First-principles data

tetragonal Li₂CsCl₃ [No. 115] was studied in r²SCAN+rVV10, where its volume of the conventional unit cell equals 148.0 Å³ and its number of atoms in the cell equals 6.
monoclinic Ga₃Pd₇ [No. 12] was studied in r2SCAN, where its volume of the conventional unit cell (Z = 2) equals 293.0 Å³.
Within PET-OMAD-S (machine-learned potential), trigonal AlAgTe₂ [No. 156] is found to have a volume of the conventional unit cell (Z = 1) of 104.9 Å³ and a volume per atom of 26.23 Å³.
Within PET-OMAD-S (machine-learned potential), trigonal Ga₂AlIn₃P₆ [No. 157] is found to have a volume of the conventional unit cell of 273.3 Å³, a number of atoms in the cell of 12 and a volume per atom of 22.78 Å³.
orthorhombic Fe₂O₃ [No. 36] was studied in r²SCAN+U, where its volume of the conventional unit cell (20 atoms) equals 318.2 Å³.
Within r2SCAN, Cu2MgO4 [I41/amd] is found to have a volume of the conventional unit cell (28 atoms) of 313.6 Å³.
monoclinic SnVK₃As₄ [No. 4] was studied in r2SCAN, where its volume of the conventional unit cell (18 atoms) equals 571.9 Å³.
Within HSE06, hexagonal Pt₂Te [No. 194] is found to have a volume of the conventional unit cell of 115.6 Å³ and a number of formula units Z of 2.